DFT results

| formula | space group | system | functional | remark | calculated electronic band gap [eV] |
|---|---|---|---|---|---|
| cobalt(II) carbonate | #63 | - | r2SCAN+U | - | 3.5 |
| aluminum monotelluride | #166 | - | evGW0@r2SCAN | - | 1.8 |
| K₂CuAuC₄ | #123 | - | DSH | - | 4.1 |
| Ti₃Se₃S | #176 | - | HSE06 hybrid DFT | - | 0.0 |
| TaMn | - | (110)-cut slab, around 13 angstroms thick, outermost manganese swapped out for ruthenium | HSE06 hybrid DFT | - | 0.0 |
| BaSb₂Te₄ | #62 | - | r2SCAN+rVV10 | - | 0.4 |
| Li₂BaTb₃ScTe₆ | #160 | - | r2SCAN meta-GGA | 4f levels left out | 0.0 |
| AgBiCr₄O₁₄ | #79 | - | GW (G0W0@r2SCAN) | - | 3.4 |